DFT results

GdCu6 (Pnma) by DFT (r2SCAN) -> magnetic moment 0.00 μB/formula unit
AsC3Si28 (I-43m) by B3LYP -> magnetic moment 0.00 μB/formula unit
CuHO5SrV (P2_12_12_1) by r2SCAN+U -> magnetic moment 0.00 μB/formula unit
Au4ClP (P-3) by r2SCAN+rVV10 -> magnetic moment 0.00 μB/formula unit
Co2GeV (Fm-3m) by HSE12s -> magnetic moment 4.65 μB/formula unit
YNiRhSn (F-43m) by DFT (r2SCAN) -> magnetic moment 0.00 μB/formula unit
GaLiRuSn (F-43m) by DFT (r2SCAN) -> magnetic moment 0.00 μB/formula unit
Mn13Si3 (P4mm) by DFT (r2SCAN) (remark: the magnetic order is undecided) -> magnetic moment 0.00 μB/formula unit
FeO6Pb2Zr (Fm-3m) by DFT (r2SCAN) (remark: another spin order may be lower) -> magnetic moment 2.72 μB/formula unit
beta-Sr2SiO4 (P21/c) by r2SCAN+rVV10 -> magnetic moment 0.00 μB/formula unit
Cl5F3Ni2 (Cm) by hybrid DFT (HSE06) (remark: not the ground state; doubtful) -> magnetic moment 2.0 μB/formula unit
Ga8MgN8O16Zn15 (P1) by B3LYP -> magnetic moment 0.00 μB/formula unit
FePd5 (P4/mmm) by DFT (r2SCAN) (remark: another spin order may be lower) -> magnetic moment 4.77 μB/formula unit
O8RhSi7Sr24 (Pm) by r2SCAN+rVV10 (remark: the magnetic order is undecided) -> magnetic moment 1.00 μB/formula unit
Cu16Fe8GeSi7Se32 (C2) by DFT (r2SCAN) -> magnetic moment 0.00 μB/formula unit
As2CoLi2Mn (P-4m2) by DFT (r2SCAN) (remark: another spin order may be lower) -> magnetic moment 4.91 μB/formula unit